First-principles data

compound  symmetry  case  theory  remark  E − E(FM start) [meV per Cr atom]
SrCuCrS3  Cmcm  spins 120° spiral  HSE06  doubtful: the k-mesh, or the interpolation on it, may be too coarse  18.22